CsPdNpSe₃ in #63 was studied in r²SCAN+rVV10, where its average Bader charge of Cs equals 0.79 e, its average Bader charge of Pd equals -0.04 e, its average Bader charge of Np equals 1.81 e and its average Bader charge of Se equals -0.85 e. LiPaS₃ in #12 was studied in r²SCAN+rVV10, where its average Bader charge of Li equals 0.91 e, its average Bader charge of Pa equals 2.35 e and its average Bader charge of S equals -1.09 e.